Computed values

- cerussite (PbCO3) in Pnma, no. 62, O interstitial, in the growth that favours it most: r²SCAN with HSE06 band edges midgap formation energy 1.63 eV
- orthorhombic SrAgAl in Pnma, no. 62: r²SCAN 4d-projected local density of states at the Fermi level per eV per strontium atom 0.33, 4d-projected local density of states at the Fermi level per eV per silver atom 0.035, 3p-projected local density of states at the Fermi level per eV per aluminum atom 0.49
- orthorhombic Sr3AlP3 in Cmce, no. 64, Si substitutional on Al, in the growth that favours it most: r²SCAN+rVV10 with HSE06 band edges (remark: further charges may be stable) midgap formation energy 0.19 eV
- tetragonal Fe8Ir in I4/mmm, no. 139, (310) facet: r²SCAN surface energy 2.6 J/m²
- monoclinic Cu2CdGeTeS3 in Cm, no. 8, Cu on the Cd site: a hydrogen-like model (on r²SCAN's band mass) (remark: a hydrogen-like estimate) acceptor CTL w.r.t. VBM 0.05 eV, deepest defect level measured from the nearest band edge 0.05 eV
- monoclinic CaYSc4O8 in P21/m, no. 11: r²SCAN density ρ 4.42 g/cm3, E_coh per atom 6.87 eV/atom, D(EF) 0.157 per eV per atom
- triclinic Cs3Fe2AuAl2H12 in P-1, no. 2: r²SCAN+rVV10 density ρ 3.93 g/cm3, formation energy ΔEcp relative to the most competing phases 34 meV/atom, E_coh per atom 2.80 eV/atom
- tetragonal CuHg2AlS4 in I-4, no. 82, Hg on the Cu site, in the growth that favours it most: r²SCAN with HSE06 band edges (remark: further charges may be stable) midgap formation energy 0.05 eV